Computed values

VRbCl6 (space group C2/m)
functional: r2SCAN+rVV10 shifted to the HSE06 gap
a-axis refractive index at 589 nm: 3.01
refractive index at 589 nm normal to the ab plane: 3.01
real part of the refractive index for E ∥ b at 589 nm: 3.22

YVW2O8 (space group P2/c)
functional: r2SCAN+U
m_h at 5° to the (001) plane normal: 2.5 m₀
hole effective mass m_h* at 5° from [100]: 5.5 m₀
m_h* (∥ b): 9.3 m₀

Na2Zn3Se4O12 (space group C2/c)
functional: optB86b-vdW
lattice constant a: 12.119 Å
b-axis length: 6.690 Å
c-axis length: 14.709 Å
∠(a, c): 90.55 deg

MoNbAs4 (space group Cm)
functional: DFT-r2SCAN
second-order elastic constant C11: 311 GPa
second-order elastic constant C12: 66.2 GPa
second-order elastic constant C13: 80.0 GPa
second-order elastic constant C22: 199 GPa
second-order elastic constant C23: 112 GPa
second-order elastic constant C33: 247 GPa

Sc4CP2 (space group Pbam)
functional: DFT-r2SCAN
remark: the magnetic order is undecided
total magnetic moment per atom: 0.2 μB/atom

Pb2MgGeSe2S2 (space group C2)
functional: PET-OMat-S (machine-learned potential)
volume per atom: 25 Å³ per atom

CaZnOS (calcium zinc oxysulfide) (space group Cmc21), temp. 300 K
functional: DFT-r2SCAN
median mean free path of heat-carrying phonons: 41 nm
median velocity of the phonons responsible for heat conduction: 2.8 km s⁻¹
thermal-conductivity-weighted median phonon lifetime: 14 ps

monolayer α-In2Se3 (tetrahedral In down) on TiSe2
functional: r2SCAN+rVV10
rigid work of separation: 0.234 J/m²
interlayer spacing at the contact: 3.41 Å
contact work function: 5.53 eV
change in vacuum level upon adsorption of the 2D material: 1.08 eV